Computed values

N12 gives Cd3Hg2S4Te (Imm2) (+3% biaxial strain in the (100) plane) a lowest zone-center optical phonon frequency (negative if imaginary) of 13.12 cm^-1. r2SCAN gives Ag₅Al₄ (C2/m) a CIELAB lightness of 87, a CIELAB a* of 0.00, a CIELAB yellow-blue coordinate b* of 1 and a CIE 1976 a,b chroma of 1.